Computed values

compound & space group & system & method & remark & result \\
\hline
wurtzite-stannite copper cadmium germanium sulfide & Pmn2$_{1}$, no. 31 & hole transport & r2SCAN + SOC & The undoped crystal's own electrons and holes change the coefficient by 10 μV/K or more up to 10¹⁹ per cm³ at 900 K, and the second set's often at heavier doping and lower temperature too. Those values hang on the gap, and on giving electrons and holes the same relaxation time. r2SCAN usually makes a gap too narrow. HSE06 gives these bands a gap of 1.67 eV & thermopower S with 1e+18 carriers/cm³ at 900 K 174 μV/K; thermopower S with 1e+19 carriers/cm³ at 900 K 529 μV/K; thermopower S with 1e+20 carriers/cm³ at 900 K 346 μV/K; thermopower S with 1e+21 carriers/cm³ at 900 K 170 μV/K \\
bismuth scandate (BiScO$_{3}$) & R3c, no. 161 & n-type carriers & HSE06 + SOC & - & thermopower S with 1e+18 carriers/cm³ at 900 K -693 μV/K; thermopower S with 1e+19 carriers/cm³ at 900 K -495 μV/K; thermopower S with 1e+20 carriers/cm³ at 900 K -299 μV/K; thermopower S with 1e+21 carriers/cm³ at 900 K -122 μV/K \\
CuScGe & P$\bar{6}$2m, no. 189 & n-type carriers & r2SCAN + SOC & The undoped crystal's own electrons and holes change the coefficient by 10 μV/K or more up to 10²¹ per cm³ at 300 K, up to 10²¹ at 600 K and up to 10²¹ at 900 K, and the second set's often at heavier doping and lower temperature too. Those values hang on the overlap, and on giving electrons and holes the same relaxation time. r2SCAN can close a real gap. HSE06 gives these bands no gap & thermopower S with 1e+18 carriers/cm³ at 900 K -8 μV/K; thermopower S with 1e+19 carriers/cm³ at 900 K -8 μV/K; thermopower S with 1e+20 carriers/cm³ at 900 K -9 μV/K; thermopower S with 1e+21 carriers/cm³ at 900 K -16 μV/K \\
SnHgCu$_{2}$TeSe$_{3}$ & Cm, no. 8 & hole transport & r2SCAN + SOC & The undoped crystal's own electrons and holes change the coefficient by 10 μV/K or more up to 10²⁰ per cm³ at 300 K, up to 10²⁰ at 600 K and up to 10²⁰ at 900 K, and the second set's often at heavier doping and lower temperature too. Those values, of which some even have their sign reversed, hang on the overlap, and on giving electrons and holes the same relaxation time. r2SCAN can close a real gap & thermopower S with 1e+18 carriers/cm³ at 900 K -44 μV/K; thermopower S with 1e+19 carriers/cm³ at 900 K -35 μV/K; thermopower S with 1e+20 carriers/cm³ at 900 K 60 μV/K; thermopower S with 1e+21 carriers/cm³ at 900 K 131 μV/K \\
Ag5(PO4)Te & P4/nmm & electrons & HSE06 + SOC & - & thermopower S with 1e+18 carriers/cm³ at 900 K -497 μV/K; thermopower S with 1e+19 carriers/cm³ at 900 K -303 μV/K; thermopower S with 1e+20 carriers/cm³ at 900 K -133 μV/K \\
C2H6BiN9OS & P-1 & electrons & r2SCAN + SOC & - & thermopower S with 1e+18 carriers/cm³ at 900 K -739 μV/K; thermopower S with 1e+19 carriers/cm³ at 900 K -540 μV/K; thermopower S with 1e+20 carriers/cm³ at 900 K -341 μV/K; thermopower S with 1e+21 carriers/cm³ at 900 K -135 μV/K \\
zinc selenide (ZnSe) & R3m, no. 160 & n-type carriers & r2SCAN + SOC & - & thermopower S with 1e+18 carriers/cm³ at 900 K -380 μV/K; thermopower S with 1e+19 carriers/cm³ at 900 K -193 μV/K; thermopower S with 1e+20 carriers/cm³ at 900 K -66 μV/K \\
lithium hexafluorostannate (Li$_{2}$SnF$_{6}$) & P4$_{2}$/mnm, no. 136 & n-type carriers & HSE06 + SOC & - & thermopower S with 1e+18 carriers/cm³ at 900 K -604 μV/K; thermopower S with 1e+19 carriers/cm³ at 900 K -407 μV/K; thermopower S with 1e+20 carriers/cm³ at 900 K -216 μV/K; thermopower S with 1e+21 carriers/cm³ at 900 K -66 μV/K \\
PtCa$_{4}$O$_{6}$ & R$\bar{3}$c, no. 167 & hole transport & HSE06 + SOC & The holes are so heavy that they may hop rather than move in bands, which the calculation assumes & thermopower S with 1e+18 carriers/cm³ at 900 K 829 μV/K; thermopower S with 1e+19 carriers/cm³ at 900 K 630 μV/K; thermopower S with 1e+20 carriers/cm³ at 900 K 432 μV/K; thermopower S with 1e+21 carriers/cm³ at 900 K 231 μV/K \\
Sr$_{3}$GeN$_{3}$ & R$\bar{3}$, no. 148 & n-type carriers & HSE06 + SOC & - & thermopower S with 1e+18 carriers/cm³ at 900 K -247 μV/K; thermopower S with 1e+19 carriers/cm³ at 900 K -402 μV/K; thermopower S with 1e+20 carriers/cm³ at 900 K -226 μV/K; thermopower S with 1e+21 carriers/cm³ at 900 K -71 μV/K \\
C3H8CaNO7P & P21 & holes & r2SCAN + SOC & The holes are so heavy that they may hop rather than move in bands, which the calculation assumes & thermopower S with 1e+18 carriers/cm³ at 900 K 811 μV/K; thermopower S with 1e+19 carriers/cm³ at 900 K 612 μV/K; thermopower S with 1e+20 carriers/cm³ at 900 K 414 μV/K; thermopower S with 1e+21 carriers/cm³ at 900 K 212 μV/K \\
half-Heusler NiDySb & - & n-type carriers & r2SCAN + SOC & The undoped crystal's own electrons and holes change the coefficient by 10 μV/K or more up to 10¹⁹ per cm³ at 600 K and up to 10²⁰ at 900 K, and the second set's often at heavier doping and lower temperature too. Those values, of which some even have their sign reversed, hang on the gap, and on giving electrons and holes the same relaxation time. In the DFT code and without spin-orbit coupling, HSE06 gives these bands a gap of 0.45 eV & thermopower S with 1e+18 carriers/cm³ at 900 K 15 μV/K; thermopower S with 1e+19 carriers/cm³ at 900 K -74 μV/K; thermopower S with 1e+20 carriers/cm³ at 900 K -302 μV/K; thermopower S with 1e+21 carriers/cm³ at 900 K -148 μV/K \\
yttrium oxyorthogermanate (Y$_{2}$GeO$_{5}$) & Pnma, no. 62 & n-type carriers & r2SCAN + SOC & - & thermopower S with 1e+18 carriers/cm³ at 900 K -546 μV/K; thermopower S with 1e+19 carriers/cm³ at 900 K -349 μV/K; thermopower S with 1e+20 carriers/cm³ at 900 K -167 μV/K \\
lanthanum gallate (LaGaO$_{3}$) & I4/mcm, no. 140 & n-type carriers & r2SCAN + SOC & - & thermopower S with 1e+18 carriers/cm³ at 900 K -595 μV/K; thermopower S with 1e+19 carriers/cm³ at 900 K -398 μV/K; thermopower S with 1e+20 carriers/cm³ at 900 K -212 μV/K; thermopower S with 1e+21 carriers/cm³ at 900 K -78 μV/K \\
yttrium dititanate (Y$_{2}$Ti$_{2}$O$_{7}$) & Cmc2$_{1}$, no. 36 & n-type carriers & HSE06 + SOC & - & thermopower S with 1e+18 carriers/cm³ at 900 K -784 μV/K; thermopower S with 1e+19 carriers/cm³ at 900 K -586 μV/K; thermopower S with 1e+20 carriers/cm³ at 900 K -387 μV/K; thermopower S with 1e+21 carriers/cm³ at 900 K -184 μV/K \\
cobalt sulfarsenide (CoAsS) & P2$_{1}$3, no. 198 & hole transport & HSE06 + SOC & - & thermopower S with 1e+18 carriers/cm³ at 900 K 730 μV/K; thermopower S with 1e+19 carriers/cm³ at 900 K 532 μV/K; thermopower S with 1e+20 carriers/cm³ at 900 K 336 μV/K; thermopower S with 1e+21 carriers/cm³ at 900 K 157 μV/K \\
VSbO$_{5}$ & C2/c, no. 15 & n-type carriers & HSE06 + SOC & - & thermopower S with 1e+18 carriers/cm³ at 900 K -662 μV/K; thermopower S with 1e+19 carriers/cm³ at 900 K -464 μV/K; thermopower S with 1e+20 carriers/cm³ at 900 K -269 μV/K; thermopower S with 1e+21 carriers/cm³ at 900 K -100 μV/K \\
TaLaS$_{4}$ & I4$_{1}$/amd, no. 141 & n-type carriers & r2SCAN + SOC & - & thermopower S with 1e+18 carriers/cm³ at 900 K -607 μV/K; thermopower S with 1e+19 carriers/cm³ at 900 K -410 μV/K; thermopower S with 1e+20 carriers/cm³ at 900 K -219 μV/K; thermopower S with 1e+21 carriers/cm³ at 900 K -61 μV/K \\
SrGa$_{2}$O$_{7}$B$_{2}$ & R32, no. 155 & hole transport & r2SCAN + SOC & The holes are so heavy that they may hop rather than move in bands, which the calculation assumes & thermopower S with 1e+18 carriers/cm³ at 900 K 859 μV/K; thermopower S with 1e+19 carriers/cm³ at 900 K 661 μV/K; thermopower S with 1e+20 carriers/cm³ at 900 K 462 μV/K; thermopower S with 1e+21 carriers/cm³ at 900 K 262 μV/K \\
Ag2CdSiTe3Se & Cm & electrons & r2SCAN + SOC & The undoped crystal's own electrons and holes change the coefficient by 10 μV/K or more up to 10¹⁸ per cm³ at 900 K, and the second set's often at heavier doping and lower temperature too. Those values hang on the gap, and on giving electrons and holes the same relaxation time. r2SCAN usually makes a gap too narrow. HSE06 gives these bands a gap of 1.01 eV & thermopower S with 1e+18 carriers/cm³ at 900 K -321 μV/K; thermopower S with 1e+19 carriers/cm³ at 900 K -238 μV/K; thermopower S with 1e+20 carriers/cm³ at 900 K -134 μV/K \\
MgSnP$_{2}$O$_{8}$ & C2/m, no. 12 & n-type carriers & HSE06 + SOC & - & thermopower S with 1e+18 carriers/cm³ at 900 K -565 μV/K; thermopower S with 1e+19 carriers/cm³ at 900 K -368 μV/K; thermopower S with 1e+20 carriers/cm³ at 900 K -183 μV/K; thermopower S with 1e+21 carriers/cm³ at 900 K -61 μV/K \\
Zn$_{2}$Ba$_{2}$P$_{2}$O & C2/m, no. 12 & hole transport & HSE06 + SOC & - & thermopower S with 1e+18 carriers/cm³ at 900 K 735 μV/K; thermopower S with 1e+19 carriers/cm³ at 900 K 537 μV/K; thermopower S with 1e+20 carriers/cm³ at 900 K 341 μV/K; thermopower S with 1e+21 carriers/cm³ at 900 K 152 μV/K \\
paracelsian (barium aluminosilicate) & - & hole transport & HSE06 + SOC & The holes are so heavy that they may hop rather than move in bands, which the calculation assumes & thermopower S with 1e+18 carriers/cm³ at 900 K 863 μV/K; thermopower S with 1e+19 carriers/cm³ at 900 K 664 μV/K; thermopower S with 1e+20 carriers/cm³ at 900 K 466 μV/K; thermopower S with 1e+21 carriers/cm³ at 900 K 267 μV/K \\
BaTeO3 & P21/m & electrons & r2SCAN + SOC & - & thermopower S with 1e+18 carriers/cm³ at 900 K -744 μV/K; thermopower S with 1e+19 carriers/cm³ at 900 K -546 μV/K; thermopower S with 1e+20 carriers/cm³ at 900 K -347 μV/K; thermopower S with 1e+21 carriers/cm³ at 900 K -148 μV/K \\